First-principles data

When Na2RhH2F8 (C2/m) is calculated with r²SCAN, the width of the fully spin-polarized energy window below the VBM is 0.29 eV and the onset of opposite-spin states above the bottom of the conduction band is 1.93 eV.
When holes in LiBa2Si3 (Fddd) is calculated with r²SCAN + SOC (remark: The undoped crystal's own electrons and holes change the coefficient by 10 μV/K or more up to 10¹⁹ per cm³ at 300 K, up to 10²⁰ at 600 K and up to 10²¹ at 900 K, and the second set's often at heavier doping and lower temperature too. Those values, of which some even have their sign reversed, hang on the gap, and on giving electrons and holes the same relaxation time. r2SCAN usually makes a gap too narrow. HSE06 gives these bands a gap of 0.34 eV), the Seebeck coefficient α for a doping density of 1e+18/cm³ at 600 K is -104 μV K⁻¹, the Seebeck coefficient α for a doping density of 1e+19/cm³ at 600 K is -61 μV K⁻¹, the Seebeck coefficient α for a doping density of 1e+20/cm³ at 600 K is 188 μV K⁻¹ and the Seebeck coefficient α for a doping density of 1e+21/cm³ at 600 K is 90 μV K⁻¹.
When MnSc2ZrS6 (R3) (temp. 600 K) is calculated with r²SCAN, the median phonon mean free path for heat conduction is 13 nm, the median phonon group velocity (heat-carrying modes) is 2.8 km/s and the median phonon scattering time for heat-carrying modes is 3.7 ps.
When MoMnAs (P-43m) is calculated with PET-OMat-S (machine-learned potential), the ΔE_f is 0.03 eV atom⁻¹.